{"formula": "CsLi₂LaI₆", "sg": "R3̄", "xc": "r2SCAN+rVV10", "I NQR frequency ν_NQR (highest line) [MHz]": 23.7}
{"formula": "Rb2CuScBr6", "sg": "Fm-3m", "xc": "r2SCAN+rVV10", "Br NQR frequency ν_NQR (highest line) [MHz]": 67.8}